Simulation summary

compound, symmetry, system, functional, defect formation energy of the ionised donor at the conduction band edge [eV]
monoclinic Sn3O4, P2_1/c, Sb(Sn) defect, "derived from HSE06, and from the study of a defect (r2SCAN+rVV10, against HSE06's band edges)", 1.94